Computed values

DFT-r2SCAN gives BaP$_{4}$Te$_{2}$ in Pnma, #62 a bandgap temperature coefficient dE_g/dT at 300 K of -0.29 meV/K, a band gap ZPR of -68 meV, a band gap renormalization at 300 K of -119 meV, a thermal shift of the energy gap on going from 0 to 300 K of -51 meV and a directionally averaged high-frequency permittivity of 9.90.

DFT-r2SCAN predicts that Sn$_{3}$GeO$_{8}$ in Immm, #71 has a thermal expansion contribution to the band gap temperature coefficient at 300 K of -0.15 meV/K, a band gap shift due to zero-point lattice expansion of -79 meV and a thermal expansion contribution to the band gap renormalization at 300 K (including zero-point expansion) of -99 meV.

DFT-r2SCAN predicts that ilmenite-type MgTiO$_{3}$ has a thermal expansion contribution to the band gap temperature coefficient at 300 K of -0.05 meV/K, a band gap shift due to zero-point lattice expansion of -19 meV and a thermal expansion contribution to the band gap renormalization at 300 K (including zero-point expansion) of -27 meV.

DFT-r2SCAN gives wurtzite-derived ZnSiN$_{2}$ a fixed-lattice el-ph contribution to dE_g/dT at 300 K of -0.41 meV/K, an explicit (electron-phonon) part of the zero-point shift of E$_{g}$ of -322 meV and an electron-phonon renormalization of the band gap at 300 K (fixed lattice) of -384 meV.

DFT-r2SCAN predicts that FeGa$_{3}$ in P4$_{2}$/mnm, #136 has a bandgap temperature coefficient dE_g/dT at 300 K of -0.34 meV/K, a band gap ZPR of -67 meV, a band gap renormalization at 300 K of -134 meV, a thermal shift of the energy gap on going from 0 to 300 K of -67 meV and a directionally averaged high-frequency permittivity of 22.20.